First-principles data

Rb4Ni7Sn2 in R-3m was studied in PBE, where its unit cell volume (hexagonal axes, Z = 3) equals 961.7 Å³.
Sn2Te2SeS in Pm was studied in PET-OMat-S (machine-learned potential), where its unit cell volume equals 189.8 Å³ and its number of atoms in the cell equals 6.